First-principles data

Formula	Space group	System	Method	Result
Na₅VS₄Cl₂	Amm2	-	hybrid DFT (HSE06)	calculated bandgap energy 2.41 eV
ordered HfSe₀.₇₅S₁.₂₅	Cm	atomically thin sheet, 2 layers	PBE+D3(BJ)	cleavage energy Ecl 0.44 J/m2